compound; space group; case; theory; remark; result
Pb2As2O7; C2/m, No. 12; -; DFT-r2SCAN; -; electron effective mass 0.50 electron masses
CoV(PO4)2; P21/m, No. 11; -; r2SCAN+U; -; "shear modulus 49.4 GPa; Young's modulus 117 GPa; Poisson ratio 0.19; density 3.62 g/cm³; hydrostatic bulk modulus 58.9 GPa; universal anisotropy index 0.55"
PbZnSnS3; P3m1, No. 156; -; DFT-PBEsol; -; lowest optical phonon at the zone centre (negative if imaginary) 43.14 cm⁻¹
Sc6CSe3S2; C2/m; -; DFT-r2SCAN; -; "mean Bader charge (Sc) 1.64 e; mean Bader charge (C) -2.40 e; mean Bader charge (Se) -1.41 e; mean Bader charge (S) -1.60 e"
Hf5Pd; P4/mmm, No. 123; -; MACE-MPA-0 (machine-learned potential); -; formation energy -0.22 eV per atom
RhPt3; I4/mmm, No. 139; -; DFT-r2SCAN; -; states at the Fermi level 1.27 per eV per atom
Y3ZnCd2In6; C2/m, No. 12; -; DFT-r2SCAN; -; "density 7.360 g/cm³; mean distance to the nearest neighbour 3.182 Å; lattice constant a 11.11 Å; lattice constant b 6.457 Å; lattice constant c 7.839 Å; β of the conventional cell 90.38 °"
FeCoAl12; Amm2, No. 38; -; DFT-r2SCAN; -; "colour CIELAB (L*) 84; colour CIELAB (a*) 1; colour CIELAB (b*) 1; colour CIELAB (C*) 2"
TaNi2Te3; P21/m, No. 11; (1 0 -1) facet, no spin; r2SCAN+rVV10; -; work function 4.68 eV
PdSn2; Pnnm, No. 58; -; DFT-HSE06; without LO-TO splitting; highest zone-center phonon 191 cm⁻¹
InPu2Cl6; P-31m, No. 162; -; r2SCAN+rVV10; -; "sizes of spin moments (with spin-orbit coupling, Pu) 4.91 μB; net spin moment (with spin-orbit coupling) 10.71 μB per formula unit"
PrH2(110)/AlGaN2(100) [wurtzite (11-20)] junction, coincidence cell 2; -; -; r2SCAN+rVV10; this method failed a lab check: work of separation; work of separation 1.68 J/m²